Calculated properties

compound & space group & theory & result \\
\hline
Ti12Al7Si17 & Amm2 & PBEsol & unit cell volume (72 atoms) 1036 Å³ \\
W$_2$IrPt & Cmmm, orthorhombic & LDA & unit cell volume (Z = 2) 116.8 Å³; volume per atom 14.59 Å³ \\